Computed values

SmBiO3 (R-3), carriers: electrons by PBEsol, with HSE06's band energies => best-axis electron mobility from a full-matrix-element calculation 72 cm² V⁻¹ s⁻¹, μ$_{e}$ ⊥ c (tetragonal, trigonal or hexagonal) 30 cm² V⁻¹ s⁻¹, μ$_{e}$ along c 72 cm² V⁻¹ s⁻¹, electron mobility weighted by the density-of-states effective mass to the power 3/2 28 cm² V⁻¹ s⁻¹, momentum relaxation time τ$_{m}$ of electrons 16 fs, absolute value of the Seebeck coefficient S at n = 10¹⁸ cm⁻³ (n-type, same model) 410 μV/K